Simulation summary

crystal, space group, case, method, min. optical phonon freq. at Γ (imag. as negative) [cm⁻¹]
Ir₇NiTa₄, C2/m, "(001) biaxial strain, ε_∥ = +2%, ε_⊥ = 0", GGA-PBEsol, 53.35
CdI2-type PdTe₂, -, uniaxial strain ∥ [112̄0]: -1%, GGA-PBEsol, 79.96
CuNiTe, F4̄3m, at a pressure of 20 GPa, SevenNet-l3i5 (machine-learned potential), 132.2
OTi₃, Cmcm, -, r²SCAN, 76.56